{"compound": "SnSi3O8", "space_group": "Immm", "system": "-2.25% uniaxial strain along [100]", "method": "MACE-MPA-0 (machine-learned potential)", "volume [Å3/atom]": 9}